First-principles data

With r²SCAN+rVV10, we obtain for CsAg5Te3 (P42/mnm, no. 136) a CBM effective mass of 0.29 m0.
Calculations on Ca2ScSbO6 (P21/c) (at 600 K) with r²SCAN yield a phonon thermal conductivity along the a axis of 3.5 W/m·K, a b-axis lattice thermal conductivity of 3.5 W/m·K and a lattice thermal conductivity κ_l in the c direction of 3.6 W/m·K.
Calculations on NaIn(SeO3)2 (Pnma, no. 62) with r²SCAN yield a ⟨q_Bader⟩(Na) of 0.91 e, a ⟨q_Bader⟩(In) of 2.07 e, a ⟨q_Bader⟩(Se) of 2.07 e and a ⟨q_Bader⟩(O) of -1.19 e.
Calculations on dihafnium nitride (I41/amd, no. 141) (on the lattice of Ti2N) with r²SCAN yield a lowest zone-centre optic mode frequency (negative when imaginary) of 151.4 1/cm.
Calculations on Rb2PbUTe4 (P2/m, no. 10) with r²SCAN+rVV10 yield an absolute value of the spin moment μ_S at the U site (SOC included) of 2.04 Bohr magnetons.
Calculations on Zr6C2NSe3 (C2/m, no. 12) with r²SCAN yield a resistivity–mean free path product along the worst axis of 95.9 ×10⁻¹⁶ Ω m².
With r²SCAN, we obtain for Y2Ir3CuP4 (P-4m2, no. 115) a DOS at the Fermi level (SOC included) of 0.40 per eV per atom and a cohesion energy calculated with SO coupling of 5.47 eV/atom.
Calculations on a RbCd4P3(10-14) slab (R-3m, no. 166) with r²SCAN+rVV10 yield an E_surf of 0.5 J/m^2.